Q: What does PET-OMat-S (machine-learned potential) give for Ga₂TiZr₂ in P4/mbm, No. 127?
A: The volume of the conventional unit cell is 191.1 Å³ and the number of atoms in the cell is 10.

Task: estimate the r2SCAN result for O₆RuSr₂Ti in I4/m, No. 87.
Answer: volume of the unit cell (20 atoms) 239.9 Å³

Q: What does vdW-DF-cx give for InScTe₃ in Cmc2₁, No. 36?
A: The volume of the unit cell is 639.0 Å³, the number of formula units Z is 4 and the volume per atom is 31.95 Å³.

Q: What does OFR2 give for Al₂GaInSb₄ in P4̄2m, No. 111?
A: The volume of the unit cell (8 atoms) is 241.2 Å³.

Q: What does PBE+D3(BJ) give for PtSSe₃Ti in P3m1, No. 156?
A: The unit cell volume is 120.6 Å³ and the number of atoms in the cell is 6.

Task: estimate the HSE06 result for CdMg7S6Se2 in P3m1.
Answer: unit cell volume (16 atoms) 381.9 Å³

Q: What does PBE give for AlGaAs2 in F-43m?
A: The conventional cell volume is 1513 Å³ and the number of formula units Z is 16.

Q: What does PBEsol give for MgO₂Zn in Pmmn, No. 59?
A: The volume of the conventional unit cell is 76.37 Å³ and the number of formula units Z is 2.

Task: estimate the HSE06 result for lanthanum disulfide (LaS₂) in Pnma, No. 62.
Answer: unit-cell volume (Z = 8) 553.5 Å³ and volume per atom 23.06 Å³

Q: What does r²SCAN+U give for Ni₂O₉Sr₆ in I4/m, No. 87?
A: The cell volume V is 519.2 Å³, the number of atoms in the cell is 34 and the volume per atom is 15.27 Å³.

Task: estimate the WC result for ordered GaP₀.₇₅Sb₀.₂₅ in Amm2, No. 38.
Answer: cell volume (16 atoms) 359.3 Å³

Q: What does r2SCAN give for Ge₂Pd₂Sr in I4/mmm, No. 139?
A: The conventional cell volume is 199.4 Å³ and the number of atoms in the cell is 10.

Task: estimate the r²SCAN+rVV10 result for C₄H₇N₃Se₂ in P2₁/c, No. 14 (remark: doubtful: the cells may differ in a second way, such as a distortion that only some of them made, so their differences needn't come from the stated change).
Answer: conventional cell volume (64 atoms) 739.3 Å³ and volume per atom 11.55 Å³

Q: What does PBEsol give for ilmenite-type lithium niobate in R3̄, No. 148?
A: The cell volume (hexagonal axes, Z = 6) is 330.6 Å³.

Q: What does r2SCAN give for Ba₂FP in C2/c, No. 15?
A: The unit cell volume is 976.0 Å³ and the number of formula units Z is 8.

Task: estimate the r2SCAN result for CCr₂Si₂Y in P4/mmm, No. 123.
Answer: cell volume (6 atoms) 83.34 Å³

Q: What does PBEsol give for GaO₂SbSe in P4mm, No. 99?
A: The volume of the conventional unit cell (Z = 1) is 81.64 Å³.

Q: What does r²SCAN+rVV10 give for delta-tungsten mononitride?
A: The unit-cell volume (2 atoms) is 20.25 Å³.

Q: What does SevenNet-l3i5 (machine-learned potential) give for Zr2TaMoC4 in R3m?
A: The unit-cell volume (hexagonal axes) is 286.6 Å³ and the number of atoms in the cell is 24.

Q: What does SevenNet-0 (machine-learned potential) give for Li₂NO₂P in Cmc2₁, No. 36?
A: The volume of the unit cell (Z = 4) is 237.0 Å³.

Q: What does HSE06 give for LiGaS2 in I-42d?
A: The cell volume V (Z = 4) is 319.8 Å³.

Task: estimate the r2SCAN result for Hg₂Te₃Zn in P3̄m1, No. 164.
Answer: unit cell volume (Z = 1) 160.0 Å³ and volume per atom 26.67 Å³

Q: What does PBEsol give for CoFe₂Ni₂Pt₃ in Fmm2, No. 42?
A: The unit-cell volume is 403.9 Å³ and the number of atoms in the cell is 32.

Task: estimate the r2SCAN result for Mg₂S₃SeZn₂ in P3m1, No. 156.
Answer: unit-cell volume 175.6 Å³, number of atoms in the cell 8 and volume per atom 21.96 Å³